DFT results

When rhombohedral Co4P4S3Se in R3 is calculated with HSE06, the E_f is -0.56 eV/atom.